## ludwigite Ni<sub>2</sub>MnO<sub>2</sub>(BO<sub>3</sub>)
r2SCAN+U results
B NQCC (absolute value): 2.70 MHz
highest nuclear quadrupole resonance frequency of boron: 1.35 MHz

## Sr<sub>2</sub>Cu<sub>2</sub>PuS<sub>5</sub> [C2/m, No. 12]
r2SCAN meta-GGA results
Cu NQCC (absolute value): 15.2 MHz
highest nuclear quadrupole resonance frequency of copper: 7.88 MHz

## Sr<sub>2</sub>ScIrO<sub>6</sub> [C2/m, No. 12]
r2SCAN meta-GGA results
Sc NQCC (absolute value): 1.80 MHz
highest nuclear quadrupole resonance frequency of scandium: 0.372 MHz

## ZrNb<sub>2</sub>P [Cmcm, No. 63]
r2SCAN meta-GGA results
Nb NQCC (absolute value): 33.2 MHz
highest nuclear quadrupole resonance frequency of niobium: 5.12 MHz
principal EFG component V<sub>zz</sub> at the P site: 1.17 ×10²¹ V/m²
asymmetry parameter η of the P EFG tensor: 0.04